Formula & Symmetry & Functional & Result \\
\hline
SSeZn2 & P-4m2 & PET-MAD-S 1.6 (machine-learned potential) & conventional cell volume 168.9 Å³; number of formula units Z 2 \\
WC-type NbN & P-6m2 & DFT-PBE & cell volume 21.92 Å³; number of atoms in the cell 2 \\
Bi4K3Mg4Rb & I4mm & DFT (r2SCAN) & unit cell volume 823.0 Å³; number of formula units Z 2 \\
Nb2Zn & I4/mmm & PET-OMat-S (machine-learned potential) & volume of the unit cell 103.0 Å³; number of formula units Z 2; volume per atom 17.16 Å³ \\
AlAs7In6 & R3m & LAK & cell volume (hexagonal axes) 1218 Å³; number of formula units Z 3 \\
B2NaO5Sc & P2_1/c & DFT (r2SCAN) & unit cell volume 394.2 Å³; number of formula units Z 4 \\
Ag2Rh5 & I4/mmm & DFT-PBEsol & cell volume (Z = 2) 201.1 Å³ \\
BiSb & R3m & PET-OMAD-S (machine-learned potential) & volume of the conventional unit cell (hexagonal axes, Z = 3) 193.6 Å³ \\
O4SrV2 & I4_1/amd & r2SCAN+U & unit cell volume 357.6 Å³; number of atoms in the cell 28; volume per atom 12.77 Å³ \\
LiEuPd2As2 & P-3m1 & DFT (r2SCAN) & unit cell volume (Z = 1) 109.4 Å³ \\
CrSn2O6 & P-421m & r2SCAN+U+rVV10 & cell volume (Z = 8) 802.8 Å³; volume per atom 11.15 Å³ \\
Ni2Si2TaTi & Amm2 & PET-OMat-S (machine-learned potential) & volume of the conventional unit cell 164.5 Å³; number of atoms in the cell 12; volume per atom 13.71 Å³ \\
As3B2Ga & P3m1 & PET-OMAD-S (machine-learned potential) & unit cell volume (6 atoms) 98.13 Å³ \\
CaFe3O4 & P4_2/mmc & DFT-PBE & volume of the unit cell (16 atoms) 173.9 Å³; volume per atom 10.87 Å³ \\
S7SeTi2W2 & P3m1 & rVV10 & unit cell volume 233.5 Å³; number of formula units Z 1 \\
NbS3TeW & P3m1 & PBE+D3(BJ) & volume of the unit cell 116.4 Å³; number of atoms in the cell 6; volume per atom 19.40 Å³ \\